{"formula": "VMn2AlO6", "sg": "R3, #146", "xc": "PET-OMat-S (machine-learned potential)", "remark": "not the ground state", "cell volume (hexagonal axes, Z = 3) [Å³]": 308.0, "volume per atom [Å³]": 10.27}
{"formula": "Na5Sn2", "sg": "R-3m, #166", "xc": "HSE06", "unit cell volume (hexagonal axes, Z = 3) [Å³]": 572.4}